| crystal | symmetry | theory | remark | result |
|---|---|---|---|---|
| UAsN | P4/nmm | r2SCAN | - | unit cell volume (6 atoms) 110.9 Å³; volume per atom 18.49 Å³ |
| AlCd2LiSe4 | I-42m | PET-MAD-S 1.6 (machine-learned potential) | - | volume of the unit cell 414.5 Å³; number of atoms in the cell 16; volume per atom 25.91 Å³ |
| AlGaP2 | R3m | r2SCAN | - | cell volume V (hexagonal axes) 489.8 Å³; number of formula units Z 6 |
| SeO2 (selenium dioxide) | Pmc2_1 | rVV10 | - | unit-cell volume (Z = 4) 175.9 Å³ |
| Be2Co | I4/mmm | PBE | - | volume of the conventional unit cell 50.70 Å³; number of atoms in the cell 6 |
| FeGa2Si | P63/mmc | HISS | - | volume of the unit cell (Z = 2) 103.6 Å³ |
| TiPt2S6 | C2/m | rVV10 | - | unit-cell volume (18 atoms) 365.3 Å³ |
| Lu5Si3 | P6_3/mcm | r2SCAN | - | unit cell volume 355.8 Å³; number of formula units Z 2; volume per atom 22.24 Å³ |
| VB (vanadium monoboride) | P2_1/m | r2SCAN | - | conventional cell volume 35.96 Å³; number of atoms in the cell 4; volume per atom 8.990 Å³ |
| SnNiLa3 | P6_3/mmc | r2SCAN | - | unit cell volume (10 atoms) 286.1 Å³ |
| InCa3 | Fm-3m | r2SCAN | - | conventional cell volume (16 atoms) 519.3 Å³ |
| In4KRb3P4H4 | R3m | PET-OMAD-S (machine-learned potential) | - | unit cell volume (hexagonal axes) 1147 Å³; number of formula units Z 3 |
| Hf8CN4 | R-3m | r2SCAN | - | cell volume (hexagonal axes) 562.0 Å³; number of formula units Z 3 |
| AlGa4N4As | I-4m2 | PBEsol | - | volume of the unit cell 260.0 Å³; number of formula units Z 2 |
| cristobalite-type boron phosphate | - | PBEsol | - | cell volume (12 atoms) 128.3 Å³; volume per atom 10.69 Å³ |
| ordered Mg0.25Cd0.25Zn0.5Te | I-4m2 | PBEsol | - | unit cell volume (16 atoms) 394.9 Å³; volume per atom 24.68 Å³ |
| NbFeS5 | P2_1/m | r²SCAN+rVV10 | - | unit cell volume 266.6 Å³; number of formula units Z 2 |
| Fe4Mn | R-3m | MEAM (force field) | - | unit cell volume (hexagonal axes, 15 atoms) 178.5 Å³ |
| SrScAs | P4/nmm | PET-OMAD-S (machine-learned potential) | doubtful: it relaxed to a cell whose proportions differ from the given one's by over 8% | unit cell volume 159.8 Å³; number of atoms in the cell 6 |
| hexagonal zirconium ruthenium phosphide | - | PBEsol | - | unit cell volume 134.2 Å³; number of formula units Z 3 |
| Au2Tm | I4/mmm | vdW-DF2 | - | cell volume (6 atoms) 136.4 Å³ |
| Ni3NbSe5 | C2/m | r²SCAN+rVV10 | - | unit cell volume (36 atoms) 640.8 Å³ |
| CrFeNi2O5 | C2/m | r²SCAN+U | - | volume of the conventional unit cell 364.0 Å³; number of formula units Z 4; volume per atom 10.11 Å³ |
| ordered Ta1.5Nb1.5Pt | R32 | SOGGA | - | unit cell volume (hexagonal axes) 402.5 Å³; number of atoms in the cell 24 |